Computed values

Calculations on BaCdBe2Cl8 in R-3 with DFT-r2SCAN yield an average electron effective mass of 1.50 m_e.
With TM, we obtain for Sr3VPO8 in R3m (remark: doubtful) an average electron effective mass of 5.60 m_e.
Calculations on Rb2AuI in R-3m with r2SCAN+rVV10 yield an average electron effective mass of 0.53 m_e.
Calculations on LaMg3P3 in R-3 with DFT-r2SCAN yield an average electron effective mass of 0.61 m_e.